| formula | space group | functional | result |
|---|---|---|---|
| OsCoSb4 | P2/m | LDA | unit cell volume (Z = 1) 120.8 Å³; volume per atom 20.13 Å³ |
| In5Sb4Bi | R3m | PET-OMat-S+D3(BJ) (machine-learned potential) | unit cell volume (hexagonal axes, Z = 3) 1074 Å³ |
| Sr2GaSbP | P2_1/m | r²SCAN | unit cell volume 304.3 Å³; number of formula units Z 2 |
| MgSn2CdS4 | Cmmm | PET-OMAD-S (machine-learned potential) | unit cell volume 338.6 Å³; number of atoms in the cell 16; volume per atom 21.16 Å³ |